First-principles data

Within r2SCAN+rVV10, ordered Ga₀.₅Al₀.₅PS₄ in P222, No. 16 is found to have a ΔH_f of -0.57 eV/atom.
Within r²SCAN, CaAuAl intermetallic in P4/nmm, No. 129 is found to have a bulk modulus K of 66 GPa.
Within r2SCAN+rVV10, pyrite FeS₂ in Pa3̄, No. 205 is found to have a spin moment per Fe atom of 0.00 μ_B.
Within PBEsol, the (101̄0) facet of BaPd₂Ga intermetallic in P6₃/mmc, No. 194 (11.4 Å film) is found to have a specific surface energy of 1.20 J m⁻².